DFT results

Q: What does SevenNet-l3i5 (machine-learned potential) give for MgZrO3 (R3c)?
A: The volume of the conventional unit cell (hexagonal axes) is 357.4 Å³, the number of atoms in the cell is 30 and the volume per atom is 11.91 Å³.

Task: estimate the r2SCAN+rVV10 result for BiBr₂O (I4/mmm, tetragonal).
Answer: volume of the conventional unit cell 439.8 Å³, number of atoms in the cell 16 and volume per atom 27.49 Å³